DFT results

PBEsol predicts that ordered InP0.4As0.6 [Cm] (at p = 1.5 GPa) has a lowest optical phonon at the zone centre (negative if imaginary) of 45.67 cm⁻¹. r2SCAN+U gives RbCe2Cl6 [C2/c] an other spins edge below the valence band top of 4.33 eV and an other spins edge above the conduction band bottom of 0.35 eV. an estimate of Ce³⁺'s light (r2SCAN+U ΔSCF and a learned potential's force constants, scaled to measurement) gives Ba2LuH3O2 [Cccm] an estimated energy of Ce³⁺'s 5d-4f emission of 1.78 eV. r2SCAN gives K3AlO3 [C2/m] a formation energy of -2.17 eV per atom. r2SCAN+rVV10 with HSE06 band edges gives a phosphorus substitutional on selenium in GeAsSe [Pnna] an emission width at 300 K (electron capture at charge 0) of 0.24 eV. r2SCAN predicts that Rb2USi4O12 [P-1] has a rms displacement at 298 K (Si, a) of 0.087 Å, a rms displacement at 298 K (Si, b) of 0.114 Å, a rms displacement at 298 K (Si, c) of 0.085 Å, a rms displacement at 298 K (O, a) of 0.124 Å, a rms displacement at 298 K (O, b) of 0.141 Å and a rms displacement at 298 K (O, c) of 0.126 Å. r2SCAN gives the (02-21) facet of ordered ScTe0.5Se0.5 [R3m] a surface energy of 0.79 J/m². r2SCAN predicts that Sc2(SeO3)2(SeO4) [P2_1/c] (for T = 300 K) has a lattice thermal conductivity within one 100 nm grain (b) of 1.0 W/(m K) and a lattice thermal conductivity within one 100 nm grain (c) of 0.73 W/(m K). r2SCAN gives SrMg11Rh [C2/m] an electrons per atom (filled shells, Rh 4d) of 9.0 and a band centre from the Fermi level (filled shells, Rh 4d) of -1.99 eV. r2SCAN+rVV10 gives a cubic beryllium telluride (110)/tetragonal copper indium diselenide (110) junction a valence offset (film less substrate) of -0.22 eV. LDA gives CuAl4GaO8 [R3m] (remark: doubtful: it includes the strain energy of another functional's geometry) a formation energy of -2.75 eV per atom. r2SCAN+rVV10 gives BaTeSe [C2] a hole mass (along a) of 0.71 m_e, a hole mass (along b) of 1.8 m_e and a hole mass (normal to the ab plane) of 7.8 m_e.